DFT results

- SrPdAg4 in P-6m2, neutral Ag-on-Pd antisite defect, cell size N_atoms = 36: HSE03 electronic density of states near the Fermi level (within about 0.4 eV) 0.289 states/eV per atom
- LaAu2Ge2 in P4/nmm, neutral interstitial O, cell size N_atoms = 40: HISS electronic density of states near the Fermi level (within about 0.4 eV) 0.265 states/eV per atom
- CrSe2 in Pa-3, same cell size and shape as CrS2: r2SCAN+rVV10 electronic density of states near the Fermi level (within about 0.4 eV) 0.231 states/eV per atom, degree of spin polarisation around EF -34.52 %, largest on-site spin moment 2.423 Bohr magnetons
- ScTi2InN in P4/mmm: r2SCAN electronic density of states near the Fermi level (within about 0.4 eV) 0.820 states/eV per atom
- Li3BaTa4O12 in Im-3, neutral Li vacancy, 40-atom cell: MS1 (remark: doubtful: the average over energy may be far from the value at the Fermi level itself, and can even change the other way) electronic density of states near the Fermi level (within about 0.4 eV) 0.106 states/eV per atom
- Ta5NbMo6 in Immm: r2SCAN electronic density of states near the Fermi level (within about 0.4 eV) 0.730 states/eV per atom
- D022 TaPd3, Mo-on-Pd substitution (site 1 of 2), on 1 of 27 sublattice sites: r2SCAN+SOC electronic density of states near the Fermi level (within about 0.4 eV) 0.445 states/eV per atom
- Cu2HgGeSe2Te2 in C2, In-on-Hg substitution, on 1 of 4 sublattice sites: WC electronic density of states near the Fermi level (within about 0.4 eV) 0.191 states/eV per atom
- CaAuGa in Pnma, [001], [100] shear strain component = +5.4%: optPBE-vdW electronic density of states near the Fermi level (within about 0.4 eV) 0.497 states/eV per atom
- Pd5In in R32, neutral interstitial B, cell size N_atoms = 24: MS-PBEl electronic density of states near the Fermi level (within about 0.4 eV) 0.665 states/eV per atom
- Ir3Si in I4/mcm, Li-on-Si substitution, on 1 of 8 sublattice sites: HSE06 electronic density of states near the Fermi level (within about 0.4 eV) 0.435 states/eV per atom
- YNi4Sn in Cmmm: BLYP electronic density of states near the Fermi level (within about 0.4 eV) 0.786 states/eV per atom